## AgAlSe2 (silver aluminum diselenide) [P212121]
r2SCAN results
unit cell volume (Z = 20): 1986 Å³

## Ta2OsIrSb2 [I-42d]
PBE results
unit cell volume: 485.3 Å³
number of formula units Z: 4
volume per atom: 20.22 Å³